Computed values

| Formula | Space group | Theory | Remark | Result |
|---|---|---|---|---|
| NbV2C2 | R-3m | MACE-MPA-0 (machine-learned potential) | - | unit cell volume (hexagonal axes) 167.1 Å³; number of formula units Z 3; volume per atom 11.14 Å³ |
| ordered AgGa0.5Al0.5Se2 | I-42m, #121 | optPBE-vdW | - | unit cell volume (16 atoms) 412.9 Å³; volume per atom 25.81 Å³ |
| Fe2Pt2PdMn3 | C2/m, #12 | r2SCAN meta-GGA | doubtful: it relaxed to a cell whose proportions differ from the given one's by over 8% | unit cell volume 231.4 Å³; number of atoms in the cell 16; volume per atom 14.46 Å³ |
| Fe2SiO4 | Pnma | DFT (PBE) | - | unit cell volume (28 atoms) 306.9 Å³ |
| Cs3Fe2Cl9 | P-3m1 | r2SCAN+U+rVV10 | - | unit cell volume 385.0 Å³; number of atoms in the cell 14; volume per atom 27.50 Å³ |
| ordered LiTa0.5Nb0.5O3 | R3, #146 | vdW-DF-C09 | - | unit cell volume (hexagonal axes) 317.3 Å³; number of atoms in the cell 30 |
| ordered Cs0.5K0.5CaF3 | Imm2, #44 | r2SCAN0 | - | unit cell volume (20 atoms) 350.0 Å³; volume per atom 17.50 Å³ |
| Cu3NbTe2Se2 | Cmm2, #35 | r2SCAN meta-GGA | - | unit cell volume 393.6 Å³; number of formula units Z 2; volume per atom 24.60 Å³ |